Calculated properties

1. ErCr$_{2}$Si$_{2}$ (I4/mmm): DFT-r2SCAN mean atomic volume 16.6 Å³ per atom
2. CaSn$_{2}$S$_{3}$ (I4/mmm): DFT (LDA) mean atomic volume 22.7 Å³ per atom